According to r2SCAN meta-GGA, NiO₂ (nickel(IV) oxide) (space group #60) has a conventional cell volume (12 atoms) of 102.1 Å³ and a volume per atom of 8.510 Å³.
According to OFR2, Y6AgAuZn4 (space group I4/mmm) has a conventional cell volume (24 atoms) of 533.1 Å³ and a volume per atom of 22.21 Å³.
According to HSE06 hybrid DFT, Ta₄Ti₂C₃ (space group #157) has a volume of the unit cell (Z = 1) of 121.1 Å³.
According to SevenNet-l3i5+D3(BJ) (machine-learned potential), Bi₂Te₂S (space group #12) has a unit cell volume of 303.6 Å³ and a number of formula units Z of 2.
According to r2SCAN meta-GGA, VCo (space group #221) has a unit cell volume (Z = 1) of 24.10 Å³.
According to PBE+D3, InBNSb (space group #187) has a conventional cell volume of 80.65 Å³, a number of formula units Z of 1 and a volume per atom of 20.16 Å³.
According to r2SCAN meta-GGA, Cs₂B₃C₁₃ (space group #191) has a volume of the unit cell (Z = 2) of 547.2 Å³ and a volume per atom of 15.20 Å³.
According to MACE-MPA-0 (machine-learned potential), PbTaAsO6 (space group P312) has a unit cell volume of 129.1 Å³ and a number of atoms in the cell of 9.
At the DFT (PBE) level, YAlO₃ (yttrium monoaluminate) (space group #167) shows a cell volume (hexagonal axes) of 311.9 Å³ and a number of formula units Z of 6.
At the DFT (PBE) level, CuAl (space group #221) shows a volume of the unit cell of 26.81 Å³ and a number of formula units Z of 1.
According to r2SCAN meta-GGA, La₅ScIn₆ (space group #71) has a unit cell volume of 704.4 Å³, a number of formula units Z of 2 and a volume per atom of 29.35 Å³.
According to DFT (PBEsol), PbLaKSeTe₂ (space group #63) has a unit cell volume of 864.5 Å³ and a number of atoms in the cell of 24.